Calculations on TbRhSn (P-62m) with r2SCAN yield an ε″ (interband, 3 eV) of 14 and an ε″ (interband, 5 eV) of 9.1.

Calculations on the Mg-Rh-Ga compound Mg4RhGa (#15) with r2SCAN yield a first-neighbor distance r(Mg–Rh) of 2.61 Å and a first-neighbor distance r(Mg–Ga) of 2.83 Å.

With r²SCAN+rVV10 shifted to the HSE06 gap, we obtain for Cs6HCl3F2 (#12) a direct optical absorption onset E_onset at 1 μm⁻¹ of 4.85 eV, a calculated onset energy in excess of the band gap E_g of 0.17 eV, a direct optical absorption onset E_onset at 10 μm⁻¹ of 5.36 eV, a direct-transition absorption coefficient α(589 nm) of 0.00 per μm and a limiting efficiency of a 0.5-micrometre-thick solar cell based on the direct absorption spectrum of 0.0 %.

Calculations on the indium gallium sulfide InGaS3 (#169) with r2SCAN yield a formation energy relative to the convex hull of 0.0 meV per atom, a cohesive energy (E_coh) of 3.62 eV atom⁻¹ and a D_calc of 3.89 g cm⁻³.

With r²SCAN+rVV10, we obtain for P63/mmc NbSe2(0001) on Pca21 ZrO2(110) a d_min (film–substrate) of 2.76 Å and a dipole potential step across the interface of 0.242 eV.

Calculations on I-42d AgInS2(110) on I-42d AgAlSe2(110), fit 3 with r²SCAN+rVV10 with dielectric-dependent hybrid r²SCAN band edges (remark: this method missed its lab check) yield a valence band offset E_v(AgInS2) − E_v(AgAlSe2) of -0.09 eV and a conduction band offset E_c(AgInS2) − E_c(AgAlSe2) of -1.11 eV.

With r²SCAN+rVV10 with HSE06 band edges, we obtain for the H_i defect in cadmium beryllium selenide Cd4BeSe5 (#82) (in the growth that favours it most) a defect formation enthalpy with the Fermi energy at midgap of 1.67 eV.

Calculations on Mo2Rh5Pt5 (C2/m) with r2SCAN yield a ħω_p (intraband, unscreened) of 3.42 eV, a lowest of the three principal unscreened plasma energies of 3.24 eV, a negative of the ratio of the real to the imaginary part of the permittivity at 633 nm of 0.43, a solar absorptance at zero transmittance of 25 %, a daylight transmittance of a 10 nm film of 7 % and a hyperbolic spectral bandwidth Δ(ħω) of 0.00 eV.

Calculations on SrYb2SbBr3 (#123) with HSE06 yield a calculated E_g of 1.72 eV.

Calculations on selenium vacancy (V_Se) diffusion in alpha-SnSe (ion charge: -2, path: the easiest) with HSE06 on a learned potential's paths yield a migration energy ΔE_m of 0.66 eV.

Calculations on alpha-CrPO4-type SrCo2Fe(PO4)3 with r²SCAN+U yield an average electron effective mass of 39.00 m_0.

With r2SCAN, we obtain for the Ta-Nb-Mo-Co compound TaNb2MoCo2 (#42) a V_zz at the Co nucleus of -1.22 ×10²¹ V/m², a quadrupole asymmetry parameter for cobalt of 0.98, a modulus of the cobalt nuclear quadrupole coupling e²Qq/h of 12.4 MHz and a highest pure quadrupole resonance frequency of cobalt of 2.39 MHz.